Calculated properties

When Cs₄NdAc₃S₈ (R-3m) is calculated with r²SCAN+rVV10, the mean Bader basin volume (Cs) is 38.6 Å³, the mean Bader basin volume (Nd) is 20.1 Å³, the mean Bader basin volume (Ac) is 25.3 Å³ and the mean Bader basin volume (S) is 36.1 Å³.